Computed values

| formula | symmetry | functional | result |
|---|---|---|---|
| RuNiAl2 | P4mm | MACE-MPA-0 (machine-learned potential) | unit-cell volume (12 atoms) 154.6 Å³; volume per atom 12.88 Å³ |
| Ti2CuGe | P4/mmm, No. 123 | DFT-r2SCAN | unit-cell volume (4 atoms) 58.75 Å³ |
| Lu5Pd4Si6 | Immm | DFT-r2SCAN | unit-cell volume 534.0 Å³; number of formula units Z 2 |
| Al2CO | R-3m | MS0 | unit-cell volume (hexagonal axes, 24 atoms) 237.4 Å³; volume per atom 9.892 Å³ |
| Ru4FeGa5 | P4/mmm, No. 123 | DFT-r2SCAN | unit-cell volume (10 atoms) 134.0 Å³; volume per atom 13.40 Å³ |
| YCu2 | P6/mmm, No. 191 | DFT-PBE | unit-cell volume 55.71 Å³; number of formula units Z 1; volume per atom 18.57 Å³ |
| AgPd2O3 | P-3m1, No. 164 | DFT-r2SCAN | unit-cell volume 160.0 Å³; number of formula units Z 2 |
| BaPd2P2 | P4/mmm | DFT-PBE | unit-cell volume 106.0 Å³; number of atoms in the cell 5 |
| ordered Si0.5Ge0.125Sn0.375 | P3m1, No. 156 | GFN1-xTB (tight binding) | unit-cell volume (8 atoms) 209.0 Å³; volume per atom 26.13 Å³ |
| strontium nitride hydride (Sr2NH) | R-3m, No. 166 | DFT-HSE06 | unit-cell volume (hexagonal axes) 237.3 Å³; number of atoms in the cell 12 |
| WTiRu6 | P-6m2, No. 187 | DFT-PBEsol | unit-cell volume (8 atoms) 110.7 Å³; volume per atom 13.84 Å³ |
| ordered GaSb0.75P0.25 | P-43m, No. 215 | PET-MAD-S 1.6 (machine-learned potential) | unit-cell volume (8 atoms) 212.3 Å³ |
| Cs2MgI4 | I4/mmm, No. 139 | WC | unit-cell volume (14 atoms) 627.9 Å³ |
| CaCuIn5 | P4/mmm, No. 123 | DFT-r2SCAN | unit-cell volume (Z = 1) 165.1 Å³; volume per atom 23.59 Å³ |
| InS | P-6m2 | r²SCAN+rVV10 | unit-cell volume (Z = 4) 210.6 Å³ |
| NbSiSb | P4/nmm, No. 129 | DFT-r2SCAN | unit-cell volume 109.7 Å³; number of atoms in the cell 6; volume per atom 18.29 Å³ |
| NaLiReF6 | P-31c | DFT-r2SCAN | unit-cell volume (Z = 2) 229.3 Å³; volume per atom 12.74 Å³ |
| SnSrNb2O6 | P4/mmm, No. 123 | MACE-MPA-0 (machine-learned potential) | unit-cell volume 137.0 Å³; number of formula units Z 1 |
| Au4Al3Sn | Pmm2, No. 25 | DFT-r2SCAN | unit-cell volume (Z = 1) 145.5 Å³; volume per atom 18.19 Å³ |
| In2Al2As3P | Pmm2 | DFT-PBE | unit-cell volume 204.6 Å³; number of formula units Z 1 |
| CaTi(BO3)2 | R-3, No. 148 | DFT-r2SCAN | unit-cell volume (hexagonal axes, Z = 3) 313.5 Å³; volume per atom 10.45 Å³ |
| K3FeF6 | Fm-3m, No. 225 | DFT-PBEsol | unit-cell volume 678.4 Å³; number of formula units Z 4 |
| Pt4In | Imma, No. 74 | DFT-r2SCAN | unit-cell volume (Z = 4) 326.3 Å³ |
| RbScZnBr6 | P312, No. 149 | DFT-PBEsol | unit-cell volume (Z = 1) 303.8 Å³; volume per atom 33.75 Å³ |